HSE06 + spin-orbit coupling predicts that p-type conduction in Bi2CaO4 (space group C2/m) has a Seebeck coefficient S at T = 900 K and doping concentration 1e+18 cm⁻³ of 824 uV/K, a Seebeck coefficient S at T = 900 K and doping concentration 1e+19 cm⁻³ of 625 uV/K, a Seebeck coefficient S at T = 900 K and doping concentration 1e+20 cm⁻³ of 427 uV/K and a Seebeck coefficient S at T = 900 K and doping concentration 1e+21 cm⁻³ of 232 uV/K.
HSE06 predicts that LiSSb (space group P2_1/m) has a theoretical bandgap of 0.0 eV.